DFT results

Compound & Space group & System & Theory & Result \\
\hline
YPdSi & Imm2 & - & DFT-r2SCAN & number of 4d electrons per yttrium atom in filled states 2.1; yttrium 4d band centre (filled states only, Fermi level at zero) -2.67 eV; number of 4d electrons per palladium atom in filled states 9.2; palladium 4d band centre (filled states only, Fermi level at zero) -3.71 eV; number of 3p electrons per silicon atom in filled states 3.1; silicon 3p band centre (filled states only, Fermi level at zero) -2.88 eV \\
wurtzite GaN & P6_3mc & defect pair of a N self-interstitial and Sn at the Ga position & DFT-r2SCAN & (+/2+) charge transition level above the VBM 0.82 eV; (0/+) charge transition level above the VBM 1.24 eV \\
Ta15W & Pm-3m & - & DFT-r2SCAN & optical dielectric constant (real part, 633 nm) -3.1; imaginary part of the dielectric function at 633 nm 7.5 \\
Cd4PoSe3 & Pmm2 & - & r2SCAN+rVV10 & E(VB) − E(VB−1) 0.33 eV \\